Calculated properties

Crystal	Symmetry	System	Functional	Result
Rh3In intermetallic	I4/mmm, tetragonal	-	r²SCAN	interband imaginary permittivity ε″ at 3 eV 16; interband imaginary permittivity ε″ at 5 eV 5.9
KIn3 intermetallic	Cmcm, orthorhombic	-	r²SCAN	nearest-neighbour spacing d(In–In) 3.01 Å; NN K–In separation 3.49 Å
magnesium hafnium zinc nitride Mg15Hf48ZnN16	Fmm2, orthorhombic	-	r²SCAN	net spin moment 0.0 Bohr magnetons per atom
trigonal Si3N4(10-10) with an orthorhombic GeSe(001) overlayer	-	-	r2SCAN+rVV10	work of separation 0.929 J/m2; shortest nearest-neighbour distance across the interface 1.86 Å; interface dipole (ID) -0.894 eV
Ta3VW4	P4/mmm	-	PET-OMAD-S (machine-learned potential)	bulk modulus 235 GPa
strontium zinc phosphide SrZn2P2	P-3m1, trigonal	-	r²SCAN	Pugh's ductility index (B/G) 1.49; longitudinal sound velocity 5.40 km/s; shear wave velocity 3.22 km/s; average sound speed v_avg 3.56 km/s; Debye temp. 387 K; minimum lattice thermal conductivity 0.88 W m⁻¹ K⁻¹
CoAu3In2 intermetallic	Cm, monoclinic	-	HSEsol	N(E) within ~0.4 eV of EF 0.279 states/eV per atom; spin polarization ratio near the Fermi energy -3.66 %; maximum site-projected spin moment 2.012 μB
γ-InSe	R3m	at 300 K	r2SCAN+rVV10	50% thermal conductivity accumulation frequency 41 cm-1; 90% thermal conductivity accumulation frequency 75 cm-1